Calculated properties

When Sr2Co2O5 in Ima2 is calculated with r²SCAN+U, the ε″ (interband, 0.5 eV) is 1.3, the ε″ (interband, 0.75 eV) is 0.90, the ε″ (interband, 1 eV) is 1.9, the ε″ (interband, 1.25 eV) is 2.3, the ε″ (interband, 1.5 eV) is 1.7 and the ε″ (interband, 2 eV) is 1.7. We ran DFT-r2SCAN on Ag5S2F2 in C2/m and found that its ε″ (interband, 0.5 eV) is 10, its ε″ (interband, 0.75 eV) is 17, its ε″ (interband, 1 eV) is 5.4, its ε″ (interband, 1.25 eV) is 2.2, its ε″ (interband, 1.5 eV) is 2.7 and its ε″ (interband, 2 eV) is 1.5. When SmCuSi in P6₃/mmc, hexagonal is calculated with DFT-r2SCAN, the ε″ (interband, 3 eV) is 8.1 and the ε″ (interband, 5 eV) is 11. When YFe₂Al₂C in P4/mmm, tetragonal is calculated with DFT-r2SCAN, the ε″ (interband, 3 eV) is 11 and the ε″ (interband, 5 eV) is 9.1. We ran DFT-r2SCAN on Mg₂Au in P6̄2m, hexagonal and found that its ε″ (interband, 3 eV) is 5.4 and its ε″ (interband, 5 eV) is 2.0. We ran DFT-r2SCAN on LaNiSi₂ in Cmcm, orthorhombic and found that its ε″ (interband, 0.5 eV) is 37, its ε″ (interband, 0.75 eV) is 20, its ε″ (interband, 1 eV) is 20, its ε″ (interband, 1.25 eV) is 20, its ε″ (interband, 1.5 eV) is 19 and its ε″ (interband, 2 eV) is 16. We ran DFT-r2SCAN on Sc2CuAl in Amm2 and found that its ε″ (interband, 3 eV) is 8.4 and its ε″ (interband, 5 eV) is 5.5. When Ba3Mg2Au4 in C2/m is calculated with DFT-r2SCAN, the ε″ (interband, 0.5 eV) is 52, the ε″ (interband, 0.75 eV) is 37, the ε″ (interband, 1 eV) is 32, the ε″ (interband, 1.25 eV) is 24, the ε″ (interband, 1.5 eV) is 21 and the ε″ (interband, 2 eV) is 12. We ran DFT-r2SCAN on Hf2NiIr3Si4 in P-4m2 and found that its ε″ (interband, 0.5 eV) is 57, its ε″ (interband, 0.75 eV) is 41, its ε″ (interband, 1 eV) is 24, its ε″ (interband, 1.25 eV) is 25, its ε″ (interband, 1.5 eV) is 27 and its ε″ (interband, 2 eV) is 17. When Pt₃Cu₄Au in I4/mmm, tetragonal is calculated with DFT-r2SCAN, the ε″ (interband, 3 eV) is 12 and the ε″ (interband, 5 eV) is 5.3. We ran DFT-r2SCAN on Sc2Rh2Zn in C2/c and found that its ε″ (interband, 3 eV) is 18 and its ε″ (interband, 5 eV) is 8.2. When Na₄PdPtH₄ in P4/mmm, tetragonal is calculated with DFT-r2SCAN, the ε″ (interband, 3 eV) is 2.3 and the ε″ (interband, 5 eV) is 1.9. When C₂₀H₂₀F₆O₄PS₈ in P1̄, triclinic is calculated with r²SCAN+rVV10, the ε″ (interband, 0.5 eV) is 0.02, the ε″ (interband, 0.75 eV) is 0.60, the ε″ (interband, 1 eV) is 0.69, the ε″ (interband, 1.25 eV) is 0.82, the ε″ (interband, 1.5 eV) is 2.3 and the ε″ (interband, 2 eV) is 0.07. When SrYBi₂ in R3̄m, rhombohedral is calculated with r²SCAN+rVV10, the ε″ (interband, 0.5 eV) is 8.6, the ε″ (interband, 0.75 eV) is 23, the ε″ (interband, 1 eV) is 16, the ε″ (interband, 1.25 eV) is 7.9, the ε″ (interband, 1.5 eV) is 9.8 and the ε″ (interband, 2 eV) is 7.8. When Rh₄ZnAl₅ in P4/mmm, tetragonal is calculated with DFT-r2SCAN, the ε″ (interband, 3 eV) is 12 and the ε″ (interband, 5 eV) is 6.7. We ran r²SCAN+rVV10 on La3AlSe2 in Immm and found that its ε″ (interband, 3 eV) is 4.8 and its ε″ (interband, 5 eV) is 6.0. When tetragonal pentamolybdenum trisilicide is calculated with DFT-r2SCAN, the ε″ (interband, 0.5 eV) is 88, the ε″ (interband, 0.75 eV) is 81, the ε″ (interband, 1 eV) is 63, the ε″ (interband, 1.25 eV) is 47, the ε″ (interband, 1.5 eV) is 33 and the ε″ (interband, 2 eV) is 22. When SrCaAg2 in Pmma is calculated with DFT-r2SCAN, the ε″ (interband, 3 eV) is 3.2 and the ε″ (interband, 5 eV) is 2.5. We ran DFT-r2SCAN on Mg₅Rh₂AgBi₂ in P4/mbm, tetragonal and found that its ε″ (interband, 3 eV) is 11 and its ε″ (interband, 5 eV) is 4.4. We ran DFT-r2SCAN on Ti₂RhAu in P4/mmm, tetragonal and found that its ε″ (interband, 0.5 eV) is 103, its ε″ (interband, 0.75 eV) is 65, its ε″ (interband, 1 eV) is 45, its ε″ (interband, 1.25 eV) is 32, its ε″ (interband, 1.5 eV) is 27 and its ε″ (interband, 2 eV) is 15. We ran DFT-r2SCAN on Ca2AuZn3 in Fmmm and found that its ε″ (interband, 3 eV) is 5.6 and its ε″ (interband, 5 eV) is 5.8. When Y₂Pt₃AuSi₄ in P4̄m2, tetragonal is calculated with DFT-r2SCAN, the ε″ (interband, 3 eV) is 12 and the ε″ (interband, 5 eV) is 8.1. When Ag₂In₂Bi in P4/mbm, tetragonal is calculated with DFT-r2SCAN, the ε″ (interband, 0.5 eV) is 113, the ε″ (interband, 0.75 eV) is 104, the ε″ (interband, 1 eV) is 69, the ε″ (interband, 1.25 eV) is 48, the ε″ (interband, 1.5 eV) is 41 and the ε″ (interband, 2 eV) is 24. We ran DFT-r2SCAN on V2WMo2 in C2/m and found that its ε″ (interband, 0.5 eV) is 105, its ε″ (interband, 0.75 eV) is 60, its ε″ (interband, 1 eV) is 43, its ε″ (interband, 1.25 eV) is 38, its ε″ (interband, 1.5 eV) is 32 and its ε″ (interband, 2 eV) is 27. When La₃Ag₇Si₄ in C2/m, monoclinic is calculated with DFT-r2SCAN, the ε″ (interband, 3 eV) is 12 and the ε″ (interband, 5 eV) is 7.4. When Ba₂Au₃Al₅ in Ibam, orthorhombic is calculated with DFT-r2SCAN, the ε″ (interband, 0.5 eV) is 70, the ε″ (interband, 0.75 eV) is 38, the ε″ (interband, 1 eV) is 33, the ε″ (interband, 1.25 eV) is 29, the ε″ (interband, 1.5 eV) is 23 and the ε″ (interband, 2 eV) is 13. We ran DFT-r2SCAN on RuRhZnSi in F4̄3m, cubic and found that its ε″ (interband, 3 eV) is 13 and its ε″ (interband, 5 eV) is 7.2. When CrIr₅ in Cmmm, orthorhombic is calculated with DFT-r2SCAN, the ε″ (interband, 0.5 eV) is 87, the ε″ (interband, 0.75 eV) is 65, the ε″ (interband, 1 eV) is 57, the ε″ (interband, 1.25 eV) is 48, the ε″ (interband, 1.5 eV) is 42 and the ε″ (interband, 2 eV) is 41. We ran DFT-r2SCAN on TaCuGe₂ in P4/nmm, tetragonal and found that its ε″ (interband, 3 eV) is 18 and its ε″ (interband, 5 eV) is 15. We ran DFT-r2SCAN on Sr₂Cu₄AuGe₃ in P4̄m2, tetragonal and found that its ε″ (interband, 0.5 eV) is 72, its ε″ (interband, 0.75 eV) is 39, its ε″ (interband, 1 eV) is 31, its ε″ (interband, 1.25 eV) is 24, its ε″ (interband, 1.5 eV) is 20 and its ε″ (interband, 2 eV) is 11. We ran DFT-r2SCAN on Ca₂AgIn₃ in Pmm2, orthorhombic and found that its ε″ (interband, 0.5 eV) is 22, its ε″ (interband, 0.75 eV) is 20, its ε″ (interband, 1 eV) is 12, its ε″ (interband, 1.25 eV) is 14, its ε″ (interband, 1.5 eV) is 25 and its ε″ (interband, 2 eV) is 19. When Ta₄Nb₃Au₂ in C2/m, monoclinic is calculated with DFT-r2SCAN, the ε″ (interband, 3 eV) is 16 and the ε″ (interband, 5 eV) is 12.